First-principles data

Q: What does r²SCAN give for Ba2ErPuO6 in C2/m?
A: The Pu-site m_spin magnitude (incl. SOC, excl. 4f moments) is 2.65 μ_B.

Q: What does r²SCAN give for AlB3C3 in Pnma?
A: The shear elastic modulus is 89 GPa and the elastic modulus is 230 GPa.

Q: What does r²SCAN give for CaYIr2Al in Imm2?
A: The heat of formation is -0.84 eV atom⁻¹.

Task: estimate the r²SCAN result for CdAlCrS4 in P4122.
Answer: ΔE_hull 6 meV/atom, atomisation energy per atom 3.93 eV atom⁻¹ and mass per unit volume 3.90 g/cc

Task: estimate the HSE result for NiBi2 in C2/m (external pressure of 1.5 GPa).
Answer: DOS near E_F (about ±0.2 eV) 0.360 states/eV per atom

Task: estimate the M06-SX result for M'-GdTaO4 (under +4.5% shear between [010] and [100]).
Answer: calculated E_g 6.23 eV

Q: What does r2SCAN+rVV10 give for orthorhombic SrIn2O4(001) covered by cubic TaC(100)?
A: The shortest interfacial contact distance is 2.06 Å and the potential step due to the interface dipole is 0.55 eV.

Task: estimate the r²SCAN result for a random alloy of Mo1.5Co0.5B in I4/mcm.
Answer: ΔH_mix 85.4 meV/atom, regular-solution coefficient of the mixing energy 0.683 eV per shared site, net spin moment m_s 0.23 μ_B/atom, mass per unit volume 8.97 g/cc and relative excess volume V^E/V_Vegard 1.7 %

Q: What does GGA-PBEsol give for TiNiCuZn in F-43m?
A: The Debye temperature (elastic) is 385.2 K.

Task: estimate the r2SCAN with spin–orbit coupling result for holes in MgGaAlTe3Se in P1.
Answer: S at carrier concentration 1e+18 cm⁻³ and T = 300 K 495 uV/K, S at carrier concentration 1e+19 cm⁻³ and T = 300 K 303 uV/K, S at carrier concentration 1e+20 cm⁻³ and T = 300 K 152 uV/K and S at carrier concentration 1e+21 cm⁻³ and T = 300 K 73 uV/K

Q: What does r²SCAN give for AgHg2BS4 in I-4?
A: The heat of formation is -0.26 eV atom⁻¹.

Q: What does r²SCAN give for Ba2CaB2Se4O2 in P-1?
A: The lowest Γ-point phonon frequency excluding acoustic modes (imaginary reported as negative) is 38.23 cm⁻¹, the mean clamped-ion dielectric constant is 4.386 and the direction-averaged n(0) is 2.094.

Task: estimate the r2SCAN with HSE06 band edges result for interstitial Si (Si_{i}) in thortveitite-type In2Si2O7 (remark: further charges may be stable).
Answer: 300 K emission peak width (FWHM) for capture of a CBM electron by the +3 charge state 0.68 eV

Q: What does r²SCAN give for Ca3AsN in Pnma (at 600 K)?
A: The cubic force at classical thermal amplitudes (% of harmonic) is 22, the percentage share of four-phonon interactions in the scattering of heat-conducting phonons is 22 and the percent of lattice heat conduction due to interband phonon tunneling is 33.

Q: What does GGA-PBEsol give for an AgSn5(100) slab in Cmmm (5.0-Å-thick slab)?
A: The surface energy γ is 0.34 J/m2.

Q: What does PET-OMat-S (machine-learned potential) give for Hf3Au3Zn3Al2Ga in P-1?
A: The Hill shear modulus is 38.86 GPa, the E_VRH is 104.3 GPa, the polycrystalline Poisson's ratio ν (Hill average) is 0.342, the polycrystalline longitudinal elastic wave velocity v_l is 3.753 km/s, the transverse wave speed c_T in a polycrystalline solid is 1.837 km/s and the Debye temperature (elastic) is 237.2 K.